Computed values

| Formula | Symmetry | System | Method | Remark | Result |
|---|---|---|---|---|---|
| SrMgPdSi2 | I-4m2 | - | r2SCAN | - | interband contribution to ε2 at 0.5 eV 21; interband contribution to ε2 at 0.75 eV 28; interband contribution to ε2 at 1 eV 22; interband contribution to ε2 at 1.25 eV 13; interband contribution to ε2 at 1.5 eV 10; interband contribution to ε2 at 2 eV 12 |
| ordered Mg0.75Zn0.25O | P4/mmm | at 600 K | r2SCAN | - | phonon thermal conductivity (κph) 9.3 W m-1 K-1; phonon thermal conductivity of the isotopically pure crystal 9.5 W m-1 K-1; lattice thermal conductivity κL for 100 nm grains 6.1 W m-1 K-1; lattice component of thermal diffusivity 2.3 mm²/s; constant-volume heat capacity 4.10 MJ/(m³ K); heat-capacity-weighted phonon–phonon linewidth in per cent of frequency 3.7 |
| Er4OsBr4 | C2/c | - | r2SCAN+rVV10 | 4f levels left out | energy above the convex hull 0.0 meV/atom; density 7.99 g/cm³; energy of formation including the spin-orbit interaction -1.483 eV/atom |
| junction between Ga0.75In0.25P and MgSe0.3125S0.6875 (substrate: GaAs(110)) | - | - | HSE06+SOC | this method failed a lab check: barrier for electrons | conduction band step from Ga0.75In0.25P to MgSe0.3125S0.6875 0.328 eV |
| Na3PS3 | P213 | - | HSE06 | - | computed direct gap Eg^dir 3.59 eV; computed band gap with SOC 3.43 eV |
| NaBa3NbS6 | R-3c | - | r2SCAN+rVV10 | - | hole effective mass mh* in the (001) plane 3.0 mₑ; hole effective mass along the c axis 1.7 mₑ |
| Ba3Bi2MnO9 | P-3m1 | - | r2SCAN+U | - | worst-axis resistivity scaling figure of merit ρ0 × λ 97.4 ×10⁻¹⁶ Ω m² |
| BaTb2ZnO5 | Pnma | - | r2SCAN | - | mean on-site interatomic force constant (IFC) for Ba 92 N/m; mean on-site interatomic force constant (IFC) for Tb 249 N/m; mean on-site interatomic force constant (IFC) for Zn 176 N/m; mean on-site interatomic force constant (IFC) for O 146 N/m |
| ordered In0.2Ga0.8P0.2As0.8 | Imm2 | (010) surface plane, 8.1 Å film | PBEsol+D3 | - | computed band-gap energy 0.98 eV |
| a-Sb0.4Te0.08Se0.52 | - | - | r2SCAN+rVV10 | a learned potential made the glass; this method failed its lab check; its conductivities tend to be low | thermal conductivity at 100 K from Allen-Feldman theory 0.159 W m-1 K-1; thermal conductivity at 150 K from Allen-Feldman theory 0.171 W m-1 K-1; thermal conductivity at 200 K from Allen-Feldman theory 0.175 W m-1 K-1; thermal conductivity at 250 K from Allen-Feldman theory 0.177 W m-1 K-1; thermal conductivity at 400 K from Allen-Feldman theory 0.180 W m-1 K-1; thermal conductivity at 500 K from Allen-Feldman theory 0.181 W m-1 K-1 |
| CsLiHgSe2 | I-4m2 | - | r2SCAN+rVV10 | - | energy offset between the first and second valence bands 0.00 eV |
| Fe2Ni5Al | I4/mmm | - | r2SCAN | - | Fe atomic magnetic moment μ(Fe) 2.96 Bohr magnetons; Al atomic magnetic moment μ(Al) -0.04 Bohr magnetons |